Computed values

crystal, symmetry, method, result
orthorhombic Hg2CdSeS2, Cmc2_1, r2SCAN+rVV10, cell volume V 636.0 Å³; number of atoms in the cell 24; volume per atom 26.50 Å³
Y3IrAg2, P-3m1, r²SCAN, unit cell volume 133.4 Å³; number of formula units Z 1
Zn3BN3, P3, r²SCAN, conventional cell volume (28 atoms) 339.1 Å³
Au12Zn6In, R-3, r²SCAN, "conventional cell volume (hexagonal axes, Z = 3) 950.8 Å³"
tetragonal YHf4Ru5, P4/mmm, PET-OMAD-S (machine-learned potential), cell volume V 169.2 Å³; number of atoms in the cell 10
MgI2, R-3m, PET-OMat-S+D3(BJ) (machine-learned potential), "unit cell volume (hexagonal axes, 9 atoms) 301.9 Å³; volume per atom 33.54 Å³"
trigonal LiSc2C, P3m1, r²SCAN, unit-cell volume 233.8 Å³; number of atoms in the cell 12
monoclinic Ba7Sb4O, C2/m, r²SCAN, unit cell volume (Z = 2) 1032 Å³